First-principles data

r2SCAN+rVV10 predicts that CaLa4Te5 (I4/mmm) has an unscreened Drude plasma frequency ħω_p of 3.95 eV, a smallest eigenvalue of the unscreened plasma frequency tensor of 2.80 eV, a lowest-energy plasmon of 10.40 eV, an opaque-surface solar absorptance α_sol of 57 %, a luminous transmittance of a 10 nm thick film of 75 % and a spectral width of the indefinite-permittivity range of 0.00 eV.

r2SCAN gives BaMgAl2Si (Imm2, orthorhombic) an unscreened Drude plasma frequency ħω_p of 2.51 eV, a smallest eigenvalue of the unscreened plasma frequency tensor of 1.96 eV, a lowest-energy plasmon of 11.99 eV, an opaque-surface solar absorptance α_sol of 47 %, a luminous transmittance of a 10 nm thick film of 21 % and a spectral width of the indefinite-permittivity range of 0.00 eV.

r2SCAN+rVV10 predicts that Y6BiSb3Te2 (C2/m, monoclinic) has an unscreened Drude plasma frequency ħω_p of 3.86 eV, a smallest eigenvalue of the unscreened plasma frequency tensor of 3.75 eV, a lowest-energy plasmon of 1.05 eV, a transparency window width above the plasmon energy of 0.00 eV, an opaque-surface solar absorptance α_sol of 62 % and a luminous transmittance of a 10 nm thick film of 43 %.

r2SCAN gives La8Cu2Au (C2/m, monoclinic) an unscreened Drude plasma frequency ħω_p of 2.49 eV, a smallest eigenvalue of the unscreened plasma frequency tensor of 2.01 eV, a lowest-energy plasmon of 10.62 eV, a quasi-static Q_LSPR (−ε1/ε2) at 633 nm of 0.54, an opaque-surface solar absorptance α_sol of 33 % and a luminous transmittance of a 10 nm thick film of 22 %.

r2SCAN predicts that Sr2InGe (Amm2, orthorhombic) has an unscreened Drude plasma frequency ħω_p of 2.21 eV, a smallest eigenvalue of the unscreened plasma frequency tensor of 0.80 eV, a lowest-energy plasmon of 11.12 eV, an onset of interband transitions of 0.45 eV, an opaque-surface solar absorptance α_sol of 56 % and a luminous transmittance of a 10 nm thick film of 29 %.

r2SCAN gives V2Fe3Rh3 (Pmmm) an unscreened Drude plasma frequency ħω_p of 4.15 eV, a smallest eigenvalue of the unscreened plasma frequency tensor of 3.77 eV, a lowest-energy plasmon of 10.77 eV, an opaque-surface solar absorptance α_sol of 37 %, a luminous transmittance of a 10 nm thick film of 9 % and a spectral width of the indefinite-permittivity range of 0.00 eV.

r2SCAN predicts that SrMg2In3 (Cmcm) has an unscreened Drude plasma frequency ħω_p of 3.64 eV, a smallest eigenvalue of the unscreened plasma frequency tensor of 3.30 eV, a lowest-energy plasmon of 10.97 eV, a quasi-static Q_LSPR (−ε1/ε2) at 633 nm of 0.46, an opaque-surface solar absorptance α_sol of 33 % and a luminous transmittance of a 10 nm thick film of 16 %.

r2SCAN+rVV10 gives Y2MgTe3 (R-3c) an unscreened Drude plasma frequency ħω_p of 2.90 eV, a smallest eigenvalue of the unscreened plasma frequency tensor of 2.68 eV, a lowest-energy plasmon of 15.95 eV, an opaque-surface solar absorptance α_sol of 64 %, a luminous transmittance of a 10 nm thick film of 76 % and a spectral width of the indefinite-permittivity range of 0.00 eV.

r2SCAN predicts that TaNbPd (I4mm, tetragonal) has an unscreened Drude plasma frequency ħω_p of 5.78 eV, a smallest eigenvalue of the unscreened plasma frequency tensor of 5.29 eV, a lowest-energy plasmon of 15.34 eV, a quasi-static Q_LSPR (−ε1/ε2) at 633 nm of 0.18, an opaque-surface solar absorptance α_sol of 36 % and a luminous transmittance of a 10 nm thick film of 17 %.

r2SCAN predicts that Fe4Co (I4/m, tetragonal) has an unscreened Drude plasma frequency ħω_p of 6.26 eV, a smallest eigenvalue of the unscreened plasma frequency tensor of 6.19 eV, a lowest-energy plasmon of 7.03 eV, a quasi-static Q_LSPR (−ε1/ε2) at 633 nm of 0.10, an opaque-surface solar absorptance α_sol of 38 % and a luminous transmittance of a 10 nm thick film of 25 %.

r2SCAN predicts that Ca2Ag3GaAl4 (P-4m2) has an unscreened Drude plasma frequency ħω_p of 5.72 eV, a smallest eigenvalue of the unscreened plasma frequency tensor of 4.93 eV, a lowest-energy plasmon of 12.04 eV, a quasi-static Q_LSPR (−ε1/ε2) at 633 nm of 0.20, an opaque-surface solar absorptance α_sol of 32 % and a luminous transmittance of a 10 nm thick film of 28 %.

r2SCAN predicts that LaNi2 (P6/mmm, hexagonal) has an unscreened Drude plasma frequency ħω_p of 2.97 eV, a smallest eigenvalue of the unscreened plasma frequency tensor of 2.90 eV, a lowest-energy plasmon of 9.54 eV, an opaque-surface solar absorptance α_sol of 42 %, a luminous transmittance of a 10 nm thick film of 18 % and a spectral width of the indefinite-permittivity range of 0.00 eV.

r2SCAN gives Hf2Rh2Sn (P4/mbm, tetragonal) an unscreened Drude plasma frequency ħω_p of 3.29 eV, a smallest eigenvalue of the unscreened plasma frequency tensor of 2.66 eV, a lowest-energy plasmon of 15.92 eV, an opaque-surface solar absorptance α_sol of 42 %, a luminous transmittance of a 10 nm thick film of 24 % and a spectral width of the indefinite-permittivity range of 0.00 eV.

r2SCAN gives ordered Zr2Ga2.5Al0.5 (P4/m, tetragonal) an unscreened Drude plasma frequency ħω_p of 3.67 eV, a smallest eigenvalue of the unscreened plasma frequency tensor of 3.13 eV, a lowest-energy plasmon of 16.01 eV, an opaque-surface solar absorptance α_sol of 44 %, a luminous transmittance of a 10 nm thick film of 21 % and a spectral width of the indefinite-permittivity range of 0.00 eV.

r2SCAN predicts that Ba2AgIn (P4/mmm) has an unscreened Drude plasma frequency ħω_p of 3.43 eV, a smallest eigenvalue of the unscreened plasma frequency tensor of 2.17 eV, a lowest-energy plasmon of 8.67 eV, a quasi-static Q_LSPR (−ε1/ε2) at 633 nm of 0.05, an opaque-surface solar absorptance α_sol of 41 % and a luminous transmittance of a 10 nm thick film of 33 %.

r2SCAN predicts that ZrIrPtZn (I-4m2) has an unscreened Drude plasma frequency ħω_p of 5.51 eV, a smallest eigenvalue of the unscreened plasma frequency tensor of 3.45 eV, a lowest-energy plasmon of 14.81 eV, an opaque-surface solar absorptance α_sol of 43 %, a luminous transmittance of a 10 nm thick film of 17 % and a spectral width of the indefinite-permittivity range of 0.52 eV.